Calculated properties

| compound | space group | case | functional | remark | result | experimental value |
|---|---|---|---|---|---|---|
| TiAlSi | Cmcm, no. 63 | (010) surface plane | RPBE | - | adsorption energy of whole N2 in RPBE -0.35 eV | - |
| LaY7Pd40Sn8 | I4/mmm, no. 139 | - | DFT-r2SCAN | - | volume 18.1 Å³/atom | - |
| MgO(100)/GaAs(100) heterostructure, lattice match 2 | - | - | r2SCAN+rVV10 with dielectric-dependent hybrid r2SCAN band edges | this method missed its lab check | valence offset (film less substrate) -4.22 eV; conduction offset (film less substrate) 3.19 eV | the interface of GaAs with MgO: valence band offset 4.2 eV (GaAs's edge is the higher, n-type GaAs), conduction band offset 2.2 eV (MgO's edge is the higher, n-type GaAs) |
| TaVSi | P-62m, no. 189 | - | r2SCAN+SOC | - | net moment 0.41 μB/atom | - |
| ordered PbMg0.5Zn1.5S3 | Pm, no. 6 | - | DFT-PBEsol | - | hole mass (harmonic mean over directions) 0.675 m_e | - |
| zinc-blende gallium(III) arsenide | - | vacancy–sulfur defect pair (v_Ga–S_As) | DFT-HSE06 | v_Ga can rearrange into a lower defect | binding energy (positive if they attract) (Fermi level at the valence band's top) 0.73 eV; binding energy (positive if they attract) (Fermi level at mid-gap) 1.40 eV; binding energy (positive if they attract) (Fermi level at the conduction band's bottom) 1.42 eV; binding energy (positive if they attract) (between neutral defects) 2.07 eV | - |
| Ba2GaSi3 | Fmmm, no. 69 | - | DFT-r2SCAN | - | mean Bader charge (Ba) 1.13 e; mean Bader charge (Ga) -0.34 e; mean Bader charge (Si) -0.64 e | - |
| Ti2MnCo5B2 | P4/mbm | - | DFT-r2SCAN | - | field gradient Vzz (Ti) -1.27 ×10²¹ V/m²; field gradient's asymmetry (Ti) 0.86; quadrupole coupling size (Ti) 7.57 MHz; highest NQR line (Ti) 1.49 MHz; field gradient Vzz (Mn) -1.96 ×10²¹ V/m²; field gradient's asymmetry (Mn) 0.00 | - |
| chalcopyrite cadmium tin diarsenide | I-42d, no. 122 | uniaxial [100] strain of +2%, laterally clamped | DFT-r2SCAN | - | energy relative to the unstrained cell 2.472 meV/atom; uniaxial stress, positive in tension 1.523 GPa | - |
| Gd3MgAlS7 | P6_3, no. 173 | temperature: 300 K | DFT-r2SCAN | - | frequency below which heat is carried in 100 nm grains (50%) 43 cm-1; frequency below which heat is carried in 100 nm grains (90%) 174 cm-1 | - |
| c-boron monoarsenide | - | silicon–beryllium defect pair (Si_B–Be_B) | DFT-HSE06 | - | binding energy (positive if they attract) (Fermi level at the valence band's top) 0.49 eV; binding energy (positive if they attract) (Fermi level at mid-gap) 0.49 eV; binding energy (positive if they attract) (Fermi level at the conduction band's bottom) 0.49 eV; binding energy (positive if they attract) (between neutral defects) 2.32 eV | - |
| Be2Mg3Se2Te3 | R3m, no. 160 | (0001)-plane biaxial strain: +2% | PET-OMat-S (machine-learned potential) | - | energy relative to the unstrained cell 5.155 meV/atom; mean in-plane stress, positive in tension 1.495 GPa | - |
| KZnBi | P4/nmm | - | DFT-PBEsol | - | lowest optical phonon at the zone centre (negative if imaginary) 21.77 cm⁻¹ | - |
| ZnGa2S4 (zinc gallium sulfide) | P-42m, no. 111 | missing gallium atom (v_Ga) | r2SCAN with HSE06 band edges | further charges may be stable | unpaired electrons (charge +1) 0.00; unpaired electrons (charge -1) 0.00; unpaired electrons (charge -2) 1; unpaired electrons (charge -3) 0.00 | - |
| Ti2NiRu | P4/mmm, no. 123 | - | DFT-r2SCAN | - | permittivity at 633 nm (ε1) 12; permittivity at 633 nm (ε2) 17 | - |
| AgAlSe2 (silver aluminum diselenide) | P-4m2, no. 115 | - | r2SCAN with spin–orbit coupling | - | undoped Seebeck coefficient (900 K) -540 μV/K | - |
| Ac2O2(SO4) | C2/c, no. 15 | - | r2SCAN shifted to the HSE06 gap | - | refractive index at 589 nm (perpendicular to the bc plane) 1.83; refractive index at 589 nm (along c) 1.85; refractive index at 589 nm (along b) 1.85 | - |
| Cu3Ga | Imm2, no. 44 | - | DFT-r2SCAN | - | volume 12.2 Å³/atom | - |
| SrAl2S4 | I422 | - | DFT-r2SCAN | - | elastic Debye temperature 353.0 K | - |
| Cr2MnFeN | P4/mmm, no. 123 | - | DFT-r2SCAN | - | mean Bader charge (Cr) 0.67 e; mean Bader charge (Mn) 0.11 e; mean Bader charge (Fe) 0.22 e; mean Bader charge (N) -1.66 e | - |
| Pb2ZnSSe2 | P-3m1, no. 164 | - | DFT-r2SCAN | without LO-TO splitting | top optical phonon 221 cm-1 | - |
| K4Er3TmTe8 | R-3m | - | r2SCAN+rVV10 | 4f levels left out | energy above hull 0.0 meV/atom; density 5.61 g/cm³; formation energy with spin-orbit coupling -1.621 eV/atom | - |
| ordered Mg0.2Hg0.4Zn0.4Se | I-4m2, no. 119 | - | HISS | without LO-TO splitting | top optical phonon 323 cm-1 | - |
| NaAlSi3As2 | R3m | - | DFT-r2SCAN | - | bulk modulus 52 GPa | - |
| RbYbF3 | Pm-3m | - | DFT-r2SCAN | - | net spin moment (with spin-orbit coupling) 0.05 μB per formula unit | - |
| SnSbAs2 | Cm | - | DFT-PBEsol | without LO-TO splitting | top optical phonon 181 cm-1 | - |
| BaCaAs | I4/mmm, no. 139 | - | r2SCAN+rVV10 | - | mean Bader charge (Ba) 1.17 e; mean Bader charge (Ca) 1.18 e; mean Bader charge (As) -2.03 e | - |
| Ba2MgAg3Al4 | P-4m2 | - | DFT-r2SCAN | - | reflectance (450 nm) 47 %; reflectance (550 nm) 62 %; reflectance (633 nm) 63 %; reflectance (650 nm) 65 % | - |
| ScAlN2(010) [wurtzite (10-10)] deposited on Mg2SiO4(010), lattice match 2 | - | - | r2SCAN+rVV10 | - | work of separation 2.15 J/m²; shortest distance across 2.08 Å; interface dipole -0.142 eV | - |
| LiTlPo | P4/nmm, no. 129 | - | r2SCAN shifted to the HSE06 gap with spin–orbit coupling | - | refractive index at long wavelengths 3.82; electronic permittivity 14.6; refractive index at 589 nm 4.09; birefringence at long wavelengths 0.001; birefringence at 589 nm 0.353; onset of direct absorption at 1 per μm 1.14 eV | - |
| CsRbAg2I4 | I222 | - | r2SCAN+rVV10 | - | electrons per atom (filled shells, Cs 5p) 6.0; band centre from the valence band top (filled shells, Cs 5p) -7.44 eV; electrons per atom (filled shells, Rb 4p) 6.0; band centre from the valence band top (filled shells, Rb 4p) -10.26 eV; electrons per atom (filled shells, Ag 4d) 9.9; band centre from the valence band top (filled shells, Ag 4d) -2.93 eV | - |
| ordered Mg0.2Cd0.4Zn0.4Te | I-4m2, no. 119 | - | DFT-r2SCAN | - | mean electron mass 0.12 m_e | - |